Compound, Symmetry, System, Functional, Remark, Result
monoclinic Ba6SeS5, No. 12, -, r2SCAN+rVV10 shifted to the HSE06 gap, -, static index of refraction (electronic only) 2.11; high-frequency relative permittivity 4.47; optical constant n at 589 nm 2.22; Δn(λ → ∞) 0.000; double refraction for 589 nm light 0.000; Abbe number 13
monoclinic calcium platinum silicide Ca2PtSi, No. 11, -, PET-OMAD-S (machine-learned potential), -, atomic volume 23.7 Å³ per atom
Rb2CdZn2GeTe6, C2/c, -, r2SCAN meta-GGA, -, atomic volume 36.2 Å³ per atom
orthorhombic rubidium selenate, No. 62, -, r2SCAN meta-GGA, -, EFG Vzz (Se) -0.78 ×10²¹ V/m²; asymmetry parameter of the electric field gradient at Se 0.69
orthorhombic niobium iron phosphide NbFeP, No. 62, -, r2SCAN meta-GGA, -, "abs. cross section per particle volume (small sphere in water, 400–700 nm) 10 μm²/μm³; abs. cross section per particle volume (small sphere in water, 700–1350 nm) 2.8 μm²/μm³"
triclinic BaAu2SiSeS3, No. 1, -, r2SCAN+rVV10, -, elastic shear modulus 12.1 GPa; Young's modulus 32.7 GPa; Poisson ratio 0.35; ρ 6.16 g/cm³; bulk modulus B 35.1 GPa; universal anisotropy 2.1
rhombohedral rubidium thulium sulfide RbTmS2, No. 166, mobile electrons, HSE06 hybrid DFT, -, thermopower S with 1e+18 carriers/cm³ at 600 K -615 μV K⁻¹; thermopower S with 1e+19 carriers/cm³ at 600 K -417 μV K⁻¹; thermopower S with 1e+20 carriers/cm³ at 600 K -226 μV K⁻¹; thermopower S with 1e+21 carriers/cm³ at 600 K -77 μV K⁻¹
triclinic barium pyrovanadate, No. 2, "(100)-oriented surface, half a plane of O termination above O", r2SCAN meta-GGA, -, occupied surface-state level above the bulk VBM 0.49 eV; mean tensile surface stress (τ11 + τ22)/2 0.3 N/m
triclinic ReHCl6, No. 2, -, r2SCAN+rVV10, -, electron effective mass m* 2.30 m0
monoclinic bismuth palladium fluoride BiPd2F8, No. 12, -, r2SCAN meta-GGA, -, mean-field ordering temperature 183 K
amorphous Si0.53Zn0.18B0.16Al0.13O1.675, -, -, r2SCAN with HSE06's shift, a learned potential made the glass, theoretical band gap energy by the Tauc method 5.28 eV; index of refraction (n) for 633 nm light 1.530
hexagonal CaBi4Si3O13, No. 173, -, r2SCAN meta-GGA, -, vibrational contribution to the free energy at 50 K 70 meV/atom; vibrational contribution to the free energy at 100 K 68 meV/atom; vibrational contribution to the free energy at 200 K 56 meV/atom; vibrational contribution to the free energy at 298 K 36 meV/atom; vibrational contribution to the free energy at 600 K -58 meV/atom; vibrational contribution to the free energy at 1000 K -238 meV/atom
orthorhombic nickel platinum oxide NiPtO4, No. 65, -, r2SCAN+U, -, vibrational contribution to the free energy at 50 K 73 meV/atom; vibrational contribution to the free energy at 100 K 72 meV/atom; vibrational contribution to the free energy at 200 K 65 meV/atom; vibrational contribution to the free energy at 298 K 51 meV/atom; vibrational contribution to the free energy at 600 K -27 meV/atom; vibrational contribution to the free energy at 1000 K -185 meV/atom
tetragonal Sr4Ir4Ga2SnGe, No. 107, -, r2SCAN meta-GGA, -, atomic volume 24.1 Å³ per atom
trigonal lead nickel chromium oxide PbNiCr2O8, No. 164, -, r2SCAN+U shifted to the HSE06 gap, -, static index of refraction (electronic only) 2.21; high-frequency relative permittivity 4.90; optical constant n at 589 nm 2.33; Δn(λ → ∞) 0.070; double refraction for 589 nm light 0.113; Abbe number 13
tetragonal intermetallic MgNi5Al4, No. 123, -, r2SCAN meta-GGA, -, "abs. cross section per particle volume (small sphere in water, 400–700 nm) 22 μm²/μm³; abs. cross section per particle volume (small sphere in water, 700–1350 nm) 7.9 μm²/μm³"
cubic Si(110)/monoclinic Bi2In4S9(100) heterostructure, -, -, r2SCAN+rVV10 with HSE06 band edges, -, valence band offset of the film with respect to the substrate 2.01 eV
hexagonal Zr3Mo3Ge2Si, No. 189, -, DFT (PBEsol), -, atomic volume 16.8 Å³ per atom
triclinic W3TeO12, No. 1, -, HSE06 hybrid DFT, -, theoretical Eg (with SOC) 3.32 eV
orthorhombic rubidium lutetium manganese sulfide RbLuMnS3, No. 63, -, r2SCAN+rVV10, -, size of the Lu NMR quadrupolar coupling CQ 818 MHz; highest Lu NQR frequency 171 MHz; EFG Vzz (Mn) -3.88 ×10²¹ V/m²; asymmetry parameter of the electric field gradient at Mn 0.19; size of the Mn NMR quadrupolar coupling CQ 31.0 MHz; highest Mn NQR frequency 9.22 MHz
orthorhombic NaW2O5(AsO4), No. 19, "nitrogen substituting for oxygen (NO), site 4a at 0.1 0.75 0.2, in the growth that favours it most", r2SCAN with HSE06 band edges, further charges may be stable, formation energy in the +1 charge state with the Fermi level at the valence band maximum 2.73 eV; formation energy in the 0 charge state with the Fermi level at the valence band maximum 4.20 eV; formation energy in the -1 charge state with the Fermi level at the valence band maximum 5.62 eV
monoclinic magnesium cobalt niobium oxide Mg2CoNb2O8, No. 15, -, HSE06 hybrid DFT, -, theoretical Eg 3.94 eV
rhombohedral KSc(CO3)2, No. 148, -, r2SCAN meta-GGA, -, net magnetic moment μ 0.00 μ_B/atom
monoclinic (O2)Zn2F6, No. 13, -, r2SCAN+rVV10, -, Zn 3d contribution to N(EF) in states per eV per Zn atom 0.19; O 2p contribution to N(EF) in states per eV per O atom 0.018; F 2p contribution to N(EF) in states per eV per F atom 0.15